{"compound": "kusachiite (Bi₂CuO₄)", "method": "r2SCAN+U", "calculated E_gap [eV]": 1.81, "experiment": "optical gap 1.76 eV (UV-vis absorption edge)"}